Calculated properties

| formula | space group | method | result |
|---|---|---|---|
| C6H2Br2N2O | P212121 | rVV10 | volume of the unit cell (Z = 4) 716.9 Å³; volume per atom 13.79 Å³ |
| Ga1 Si1 Ta2 | R3m | r2SCAN | volume of the unit cell (hexagonal axes, Z = 3) 208.6 Å³ |
| Cd4 Mg3 S6 Se1 | R3m | PBEsol | volume of the unit cell (hexagonal axes) 1020 Å³; number of formula units Z 3; volume per atom 24.30 Å³ |
| Ta2GaC | R3m | rev-vdW-DF2 | volume of the unit cell (hexagonal axes) 170.3 Å³; number of formula units Z 3; volume per atom 14.19 Å³ |
| C1 N2 Ti3 | C2/c | r2SCAN | volume of the unit cell (Z = 4) 232.3 Å³ |
| Sc1 Si2 Y1 | Amm2 | MS-B86bl | volume of the unit cell (8 atoms) 161.2 Å³; volume per atom 20.15 Å³ |
| Mg2 P2 Pt5 | P4/mmm | r2SCAN | volume of the unit cell 138.6 Å³; number of formula units Z 1 |
| Hf1 K1 N5 O1 Sr2 Ti2 | P4/nmm | r2SCAN | volume of the unit cell 367.7 Å³; number of atoms in the cell 24 |
| ordered Hf0.5Zr0.5N | P-6m2 | PBEsol | volume of the unit cell 46.27 Å³; number of atoms in the cell 4 |
| Ca3 F6 Mg1 O1 | Pmn21 | SevenNet-0 (machine-learned potential) | volume of the unit cell 306.8 Å³; number of formula units Z 2 |
| cubic Th3P4-type titanium(IV) nitride | - | HSE06 | volume of the unit cell (Z = 4) 251.7 Å³ |
| Sn2Ge2SeSTe2 | Pm | rev-vdW-DF2 | volume of the unit cell (8 atoms) 216.6 Å³ |
| MnPt4Zn3 | I4/mmm | r2SCAN | volume of the unit cell 229.3 Å³; number of atoms in the cell 16 |
| F8 K2 Np1 | I4/mmm | r2SCAN | volume of the unit cell (Z = 2) 425.3 Å³ |
| C3 Sc4 Sn3 Ta2 | C2/c | r2SCAN | volume of the unit cell 817.0 Å³; number of atoms in the cell 48 |
| Mg1 Mn6 P4 | P-6m2 | r2SCAN | volume of the unit cell 141.1 Å³; number of formula units Z 1; volume per atom 12.83 Å³ |